DFT results

In1 N4 Sc2 Y1 (I4/mmm), under +6.75% shear between [110] and [001]; r2SCAN+rVV10; reciprocal of the direction-averaged inverse hole effective mass 0.410 mₑ; total energy per atom referenced to zero strain 24.34 meV per atom; shear component of the stress tensor 9.167 GPa
cubic zinc telluride, (001) in-plane biaxial strain of +0.5%; LAK; reciprocal of the direction-averaged inverse hole effective mass 0.234 mₑ; total energy per atom referenced to zero strain 0.940 meV per atom; ⟨σ_∥⟩ (tension positive) 0.305 GPa [experiment: unstrained ZnTe (zinc blende, F-43m): hole mass = 0.6 m_e (single value)]
ordered Ga₀.₇₅Al₀.₂₅N (I4̄2m); GLLB-SC; reciprocal of the direction-averaged inverse hole effective mass 0.482 mₑ
SrF₂ (strontium fluoride) (Fm3̄m), using the HgF₂ cell parameters; GGA-PBEsol (remark: doubtful); reciprocal of the direction-averaged inverse hole effective mass 1.895 mₑ
cubic boron arsenide, (001) in-plane biaxial strain of +3%, no out-of-plane cell relaxation; PBE+D4; reciprocal of the direction-averaged inverse hole effective mass 0.218 mₑ; total energy per atom referenced to zero strain 24.66 meV per atom; ⟨σ_∥⟩ (tension positive) 9.166 GPa
ordered Sc₀.₅In₀.₅N (P4̄m2); WC; reciprocal of the direction-averaged inverse hole effective mass 1.105 mₑ
Al3 As2 P1 (I4̄m2); WC; reciprocal of the direction-averaged inverse hole effective mass 0.261 mₑ
rutile germanium dioxide (P4₂/mnm), under an applied pressure of 12 GPa; PBE+D3; reciprocal of the direction-averaged inverse hole effective mass 1.280 mₑ
ordered Mo₀.₂₅W₀.₇₅S₂ (Imm2); r2SCAN+rVV10; reciprocal of the direction-averaged inverse hole effective mass 0.693 mₑ
HgZnS2 (P3m1); PBE+D3(BJ); reciprocal of the direction-averaged inverse hole effective mass 0.218 mₑ
CdS (cadmium sulfide) (P6₃mc), using the CdSe cell parameters; GGA-PBEsol; reciprocal of the direction-averaged inverse hole effective mass 0.292 mₑ [experiment: unstrained CdS (P63mc): hole mass = 0.8 m_e (300 K)]
InAl2P2As (P3m1); GGA-PBEsol; reciprocal of the direction-averaged inverse hole effective mass 0.251 mₑ; shear modulus (VRH average) 38.49 GPa; Young's modulus (Voigt–Reuss–Hill average) 98.53 GPa; single-crystal elastic constant C11 133.1 GPa; single-crystal elastic constant C12 49.03 GPa
MgCd2SnO4 (Amm2), -1% uniaxial strain along [010]; PBE+D3(BJ); reciprocal of the direction-averaged inverse hole effective mass 0.618 mₑ; total energy per atom referenced to zero strain 0.562 meV per atom; axial stress under uniaxial loading (tensile positive) -0.610 GPa
calcite-type magnesium carbonate, (0001) in-plane biaxial strain of -1%; PBE+D4; reciprocal of the direction-averaged inverse hole effective mass 3.187 mₑ; total energy per atom referenced to zero strain 1.622 meV per atom; ⟨σ_∥⟩ (tension positive) -2.794 GPa
ordered Ge₀.₅Si₀.₅C (P4̄m2), uniaxial strain ∥ [001]: +0.5%; vdW-DF-cx; reciprocal of the direction-averaged inverse hole effective mass 0.406 mₑ; total energy per atom referenced to zero strain 0.239 meV per atom; axial stress under uniaxial loading (tensile positive) 1.386 GPa
alpha-sodium disulfide (P6̄2m), (0001) in-plane biaxial strain of -1%; GLLB-SC; reciprocal of the direction-averaged inverse hole effective mass 1.217 mₑ
In4BP5 (Cm); PBE+D3(BJ); reciprocal of the direction-averaged inverse hole effective mass 0.140 mₑ
B3 aluminum phosphide; PW91; reciprocal of the direction-averaged inverse hole effective mass 0.354 mₑ
ZrSiO₄ (zirconium silicate) (F4̄3m), under an applied pressure of 5 GPa; GGA-PBE (remark: doubtful); reciprocal of the direction-averaged inverse hole effective mass 2.103 mₑ
Br6 Pb1 Ti1 (R3); LDA; reciprocal of the direction-averaged inverse hole effective mass 1.283 mₑ
ordered Ge₀.₅Si₀.₅O₂ (C2), uniaxial strain ∥ [001]: -1.5%; GGA-PBEsol (remark: doubtful); reciprocal of the direction-averaged inverse hole effective mass 4.308 mₑ
SiGe3C4 (P-43m); AM05; reciprocal of the direction-averaged inverse hole effective mass 0.461 mₑ
Ba1 Cl1 F1 (P4/nmm), (100) in-plane biaxial strain of -1%; AM05; reciprocal of the direction-averaged inverse hole effective mass 1.473 mₑ; total energy per atom referenced to zero strain 1.164 meV per atom; ⟨σ_∥⟩ (tension positive) -0.819 GPa
ScB5N6 (R32), at 1.5 GPa; PBE+D3(BJ); reciprocal of the direction-averaged inverse hole effective mass 2.637 mₑ
tetragonal strontium tungstate; GGA-PBE; reciprocal of the direction-averaged inverse hole effective mass 2.725 mₑ
Al₂Se₃ (aluminum selenide) (Cc); vdW-DF-cx; reciprocal of the direction-averaged inverse hole effective mass 1.079 mₑ
Au2 Li7 N3 (R3̄m); GGA-PBE (remark: doubtful: the gap is so narrow that the bands may be inverted); reciprocal of the direction-averaged inverse hole effective mass 1.637 mₑ
matlockite-type BaFI (P4/nmm); LDA (remark: doubtful); reciprocal of the direction-averaged inverse hole effective mass 0.810 mₑ
AlYO3 (P3m1); GGA-PBE; reciprocal of the direction-averaged inverse hole effective mass 1.388 mₑ
chalcopyrite silver indium selenide; r²SCAN; reciprocal of the direction-averaged inverse hole effective mass 0.152 mₑ
YNbO₄ (yttrium niobate) (Cmmm), under an applied pressure of 1.5 GPa; GGA-PBE; reciprocal of the direction-averaged inverse hole effective mass 2.390 mₑ
Ga4Te2SeS (Pm); SCAN; reciprocal of the direction-averaged inverse hole effective mass 0.254 mₑ